antiperovskite Ca3SnO (Pm-3m) by optB88-vdW -> conventional cell volume 111.7 Å³, number of formula units Z 1
LaYNb2O8 (I-4) by r²SCAN -> conventional cell volume 318.0 Å³, number of formula units Z 2
hexagonal LiRh (No. 187) by GGA-PBE -> conventional cell volume (2 atoms) 26.78 Å³
Hg7S3SeTe3 (R3m) by PET-OMat-S (machine-learned potential) -> conventional cell volume (hexagonal axes) 1330 Å³, number of atoms in the cell 42
orthorhombic BaCa2Ag2 (No. 36) by r²SCAN -> conventional cell volume (20 atoms) 675.2 Å³
tetragonal CoNi4Be (No. 123) by r²SCAN -> conventional cell volume 59.46 Å³, number of atoms in the cell 6
orthorhombic Zr2GeSiO8 (No. 65) by GGA-PBE -> conventional cell volume 263.6 Å³, number of formula units Z 2
tetragonal Mo4B (No. 127) by r²SCAN -> conventional cell volume (Z = 16) 1087 Å³
SrMgZn2Ga2 (P-3m1) by r²SCAN+SOC -> conventional cell volume 123.7 Å³, number of atoms in the cell 6, volume per atom 20.61 Å³
monoclinic V2SnPt2Se10 (No. 8) by r²SCAN+D3(BJ) -> conventional cell volume 656.3 Å³, number of atoms in the cell 30
orthorhombic Sc3P (No. 62) by r²SCAN -> conventional cell volume 330.2 Å³, number of formula units Z 4
monoclinic C2H7ClN4O5 (No. 14) by HSE06+D3(BJ) -> conventional cell volume 721.4 Å³, number of atoms in the cell 76